{"compound": "CuAu-ordered Ga0.5Al0.5As", "space_group": "P-4m2", "system": "carriers: both", "method": "PBEsol, with HSE06's band energies", "percentage of n-type resistivity due to acoustic-phonon scattering, rounded to the nearest 5% [%]": 15, "electron density-of-states effective mass (HSE06) [mₑ]": 0.29, "hole mobility μh along the most favorable axis, calculated with full matrix elements [cm² V⁻¹ s⁻¹]": 260, "hole mobility perpendicular to the c axis in a tetragonal, trigonal or hexagonal crystal [cm² V⁻¹ s⁻¹]": 260, "μh along c (tetragonal, trigonal or hexagonal) [cm² V⁻¹ s⁻¹]": 250, "hole mobility weighted by the density-of-states effective mass to the power 3/2 [cm² V⁻¹ s⁻¹]": 120}
{"compound": "wurtzite GaN", "system": "carriers: electrons", "method": "PBEsol, with HSE06's band energies", "percentage of n-type resistivity due to acoustic-phonon scattering, rounded to the nearest 5% [%]": 15, "electron density-of-states effective mass (HSE06) [mₑ]": 0.20}
{"compound": "rhombohedral Bi1 O3 Tb1", "space_group": "R-3", "system": "carriers: electrons", "method": "PBEsol, with HSE06's band energies", "percentage of n-type resistivity due to acoustic-phonon scattering, rounded to the nearest 5% [%]": 5, "electron density-of-states effective mass (HSE06) [mₑ]": 0.79}
{"compound": "3C-SiC", "space_group": "F-43m", "method": "PBEsol, with HSE06's band energies", "percentage of n-type resistivity due to acoustic-phonon scattering, rounded to the nearest 5% [%]": 50, "momentum relaxation time τm of electrons [fs]": 380, "μe (best axis, full e–ph matrix elements) [cm² V⁻¹ s⁻¹]": 2300, "n-type Seebeck coefficient magnitude predicted by that model for 10¹⁸ carriers/cm³ [μV K⁻¹]": 390, "electron density-of-states effective mass (HSE06) [mₑ]": 0.66, "weighted electron mobility μ(m*_DOS/me)^(3/2) [cm² V⁻¹ s⁻¹]": 1200}